We ran r2SCAN on GeAs in C2/m and found that its unit cell volume (Z = 20) is 1067 Å³ and its volume per atom is 26.68 Å³. We ran r2SCAN on Ti4MoC4 in I4/m and found that its unit cell volume is 200.9 Å³, its number of atoms in the cell is 18 and its volume per atom is 11.16 Å³. When Sb4S3Te3 in C2/m is calculated with PET-OMAD-S (machine-learned potential), the cell volume is 557.6 Å³, the number of formula units Z is 2 and the volume per atom is 27.88 Å³. We ran r2SCAN on LiPbBO3 in P3 and found that its unit cell volume is 88.50 Å³ and its number of atoms in the cell is 6. We ran PET-MAD-S 1.6 (machine-learned potential) on Sr4IrPd in C2/c and found that its volume of the conventional unit cell (24 atoms) is 777.8 Å³. When Ge3Sn3Se4Te2 in C2/m is calculated with r2SCAN, the unit cell volume is 649.1 Å³ and the number of atoms in the cell is 24. When Ga3N2P in P3m1 is calculated with PBEsol, the volume of the conventional unit cell is 167.8 Å³ and the number of atoms in the cell is 12. When RbNaLiNiO2 in I-4m2 is calculated with r2SCAN, the cell volume V (Z = 2) is 184.1 Å³. When HfTiBrCl7 in P1 is calculated with PBE+D3(BJ), the unit-cell volume is 266.3 Å³, the number of formula units Z is 1 and the volume per atom is 26.63 Å³. When V2TiMoS8 in Pmm2 is calculated with rVV10, the cell volume V (Z = 1) is 220.8 Å³. When PrB2 in P6/mmm is calculated with PBE, the cell volume V (3 atoms) is 40.83 Å³ and the volume per atom is 13.61 Å³. We ran r2SCAN on Sc3Zn2Al in P-3m1 and found that its volume of the conventional unit cell (Z = 1) is 112.7 Å³. When CdInSnMoO6 in R3 is calculated with r²SCAN+U, the unit cell volume (hexagonal axes) is 376.2 Å³, the number of atoms in the cell is 30 and the volume per atom is 12.54 Å³. When KTlSn2Br6 in R3 is calculated with r2SCAN, the conventional cell volume (hexagonal axes, Z = 3) is 1156 Å³. When LiPtAsS2 in P21 is calculated with rev-vdW-DF2, the volume of the conventional unit cell is 208.0 Å³ and the number of atoms in the cell is 10. We ran PBEsol on La6PtSe5 in C2/m and found that its unit cell volume (24 atoms) is 654.9 Å³. When Ba2AgAs in Fm-3m is calculated with PBEsol+D3, the volume of the unit cell is 480.9 Å³, the number of formula units Z is 4 and the volume per atom is 30.06 Å³. We ran RPBE on CuRhAl2 in P4/mmm and found that its volume of the conventional unit cell (4 atoms) is 54.96 Å³. We ran r2SCAN on TaMnB3 in Cmcm and found that its volume of the unit cell is 178.0 Å³ and its number of formula units Z is 4. When CsCl-type PdAl is calculated with SCAN, the unit cell volume is 27.84 Å³ and the number of atoms in the cell is 2. When CaLiAs in I4/mmm is calculated with PBEsol, the cell volume V is 254.6 Å³, the number of formula units Z is 4 and the volume per atom is 21.22 Å³. When Ga3NAs2 in P3m1 is calculated with PBEsol, the unit cell volume (Z = 1) is 112.6 Å³. When HfNbN2 in Ama2 is calculated with PET-MAD-S 1.6 (machine-learned potential), the unit cell volume (Z = 8) is 354.5 Å³. When Sr2PtH4 in I4/mmm is calculated with HSE06, the cell volume V is 206.8 Å³ and the number of atoms in the cell is 14. We ran MACE-MPA-0 (machine-learned potential) on Sr2ScO3Cl in P4/nmm and found that its unit cell volume (Z = 2) is 241.6 Å³. When L12 MgAg3 is calculated with r²SCAN+rVV10, the conventional cell volume is 68.90 Å³ and the number of formula units Z is 1. We ran PBEsol on Cd4Mg4Te7Se in P3m1 and found that its unit cell volume is 527.5 Å³ and its number of formula units Z is 1. We ran r2SCAN on LuScSeS in R3m and found that its unit cell volume (hexagonal axes, 12 atoms) is 241.1 Å³. When cobalt carbodiimide in P6_3/mmc is calculated with r2SCAN, the cell volume V is 81.36 Å³, the number of atoms in the cell is 8 and the volume per atom is 10.17 Å³. We ran LDA on Ga2Sn2S5 in Pna2_1 and found that its unit cell volume is 790.9 Å³, its number of formula units Z is 4 and its volume per atom is 21.97 Å³. We ran r2SCAN on Ni9AlSb2 in P4/mmm and found that its cell volume (Z = 1) is 144.1 Å³. We ran PBEsol on HfZrN2 in P-3m1 and found that its cell volume V is 92.54 Å³ and its number of atoms in the cell is 8.